formula; symmetry; functional; remark; net moment [μB/formula unit]
monoclinic SbNH₂Cl₈; C2, #5; r2SCAN+D4; -; 0.00
trigonal In₂SbSe₅; P3m1, #156; r2SCAN+rVV10; -; 0.00
monoclinic Al₃CuY₃; C2/m, #12; r2SCAN; -; 0.60
monoclinic Zn₁₆Mg₁₅NaHTe₃₁; Cm, #8; HSEsol; -; 0.00
D019 Ir₃W; -; r2SCAN; -; 0.00
Ag2ZnIn; P4/mmm; r2SCAN+rVV10; -; 0.00
hexagonal Al₄Sc₅; P6₃/mcm, #193; PBEsol; -; 0.00
monoclinic V₄MnK₂O₁₂; P2₁/c, #14; r2SCAN+U; -; 5.00
BaSrIrO4; I4mm; LDA; doubtful; 0.00
monoclinic BiAlB₂O₆; C2, #5; HSE06; -; 0.00
tetragonal Y₉Sb₅O₅; P4/n, #85; r2SCAN+rVV10; -; 0.00
cubic SnHgBa₂; Fm-3m, #225; r2SCAN; -; 0.00
PdNi; R-3m; PBEsol; -; 1.03
tetragonal IrTh₃; I-42m, #121; r2SCAN; -; 0.00
LaPaIr2; Pmmn; r2SCAN; -; 0.00
tetragonal Co₃Mo; P4/mmm, #123; vdW-DF2; another spin order may be lower; 3.67